r2SCAN run on cerium hafnium oxide Ce4HfO10 (R-3m) finished: Hf–O nearest-neighbor distance = 2.12 angstrom, Ce–O nearest-neighbor distance = 2.32 angstrom
r2SCAN+U run on CoO8Rh2Te (Cmmm) finished: Te–O nearest-neighbor distance = 1.94 angstrom, Rh–O nearest-neighbor distance = 1.95 angstrom, Co–O nearest-neighbor distance = 1.98 angstrom